DFT results

Crystal  Space group  Method  Result
monoclinic yttrium scandium indium nitride Y₆ScInN₈  C2/m  PET-OMAD-S (machine-learned potential)  volume of the unit cell 437.2 Å³; number of atoms in the cell 32
cubic ZrIn intermetallic  Pm-3m  PET-OMat-S (machine-learned potential)  volume of the unit cell (2 atoms) 44.94 Å³
monoclinic copper uranium bromide Cu₂UBr₆  C2/c  r²SCAN+rVV10  volume of the unit cell 1049 Å³; number of formula units Z 4; volume per atom 29.15 Å³
monoclinic palladium silver fluoride PdAgF₄  P2₁/c  r2SCAN meta-GGA  volume of the unit cell 172.2 Å³; number of atoms in the cell 12
RbKGeSe3  P-1  r²SCAN+rVV10  volume of the unit cell 386.5 Å³; number of atoms in the cell 12
tetragonal TaNb₂Mn₃ intermetallic  P4/mmm  r2SCAN meta-GGA  volume of the unit cell 85.04 Å³; number of formula units Z 1
trigonal indium gallium aluminum nitride InGaAl₂N₄  P3m1  MACE-MPA-0 (machine-learned potential)  volume of the unit cell 97.35 Å³; number of formula units Z 1
monoclinic potassium rubidium tin arsenide K₃RbSn₂As₄  Cm  MACE-MPA-0 (machine-learned potential)  volume of the unit cell 707.0 Å³; number of atoms in the cell 20
rhombohedral BiBO₃  R3m  r²SCAN+D4  volume of the unit cell (hexagonal axes) 181.6 Å³; number of formula units Z 3; volume per atom 12.11 Å³
rhombohedral lead rhenium oxide PbRe₂O₆  R-3m  r2SCAN meta-GGA  volume of the unit cell (hexagonal axes, 81 atoms) 1055 Å³
hexagonal Li₄Cu₃ intermetallic  P6/mmm  r2SCAN meta-GGA  volume of the unit cell (7 atoms) 99.19 Å³
orthorhombic Sr₃Pt₄In₄ intermetallic  Immm  r2SCAN meta-GGA  volume of the unit cell (Z = 2) 520.3 Å³